Computed values

LiBr7 (P-1); r2SCAN+rVV10; volume per atom 30.4 Å3/atom
RhAsO4 (Cmmm); r²SCAN; mean Bader basin volume V<sub>Bader</sub> of Rh 11.1 Å3; mean Bader basin volume V<sub>Bader</sub> of As 6.5 Å3; mean Bader basin volume V<sub>Bader</sub> of O 10.5 Å3
Au<sub>3</sub>Bi (P6<sub>3</sub>/mmc); r²SCAN; interband imaginary permittivity ε″ at 3 eV 15; interband imaginary permittivity ε″ at 5 eV 5.6
Cl<sub>6</sub>Ge<sub>2</sub>Sr (C2/m); r2SCAN+rVV10; electron band mass 0.62 m0
Zr4PdCu3 (Pmm2); r²SCAN; distance between nearest copper atoms 2.59 angstrom; minimum Pd–Cu interatomic distance 2.66 angstrom; minimum Zr–Cu interatomic distance 2.75 angstrom; minimum Zr–Pd interatomic distance 2.76 angstrom
Y<sub>3</sub>Ge<sub>4</sub>(001) [Cmcm] deposited on AlN(11-20) [P6<sub>3</sub>mc]; r2SCAN+rVV10 with HSE06 band edges (remark: this method failed a lab check: a barrier's change between two metals on one substrate); Schottky barrier height for electrons 2.56 eV; Schottky barrier height for holes 3.09 eV
Cl<sub>6</sub>CuOsTl (C2); r2SCAN+rVV10; electron band mass 6.50 m0
Ge<sub>2</sub>HfNi<sub>2</sub>Si<sub>2</sub>Zr (Pm), superlattice, 2/2 stacking; r2SCAN+rVV10; density of states within about 0.4 eV of the Fermi energy 0.585 states/eV per atom
Al4 Gd1 Ge2 Ni1 (No. 166); r²SCAN; minimum Ni–Al interatomic distance 2.38 angstrom; minimum Al–Ge interatomic distance 2.56 angstrom; minimum Gd–Ge interatomic distance 2.95 angstrom
HfIr<sub>2</sub>Ta (P4/mmm); r²SCAN; colour parameter L* 74; redness (a*) -1; b* (CIELAB color) -7; CIE 1976 a,b chroma 7
GeInSe (R-3m); r2SCAN+rVV10; B/G 1.70; compressional wave velocity 3.39 km s⁻¹; shear-wave speed c<sub>s</sub> 1.95 km s⁻¹; Debye-averaged speed of sound 2.16 km s⁻¹; T<sub>Debye</sub> 214 K; κ<sub>ph</sub>,min 0.45 W/mK
Al<sub>4</sub>O<sub>3</sub> (P2<sub>1</sub>/m), treated as non-magnetic; r²SCAN; ρ 2.85 g/cm3; cohesive energy per atom 5.49 eV/atom; density of states at the Fermi level 0.117 per eV per atom